## Rb2AgCdBr5 (Cmc21)
r²SCAN+rVV10 results
constant-volume heat capacity at 50 K: 137.7 J/(mol K)
constant-volume heat capacity at 100 K: 193.5 J/(mol K)
constant-volume heat capacity at 200 K: 216.0 J/(mol K)
constant-volume heat capacity at 298 K: 220.5 J/(mol K)
constant-volume heat capacity at 600 K: 223.2 J/(mol K)
constant-volume heat capacity at 1000 K: 224.1 J/(mol K)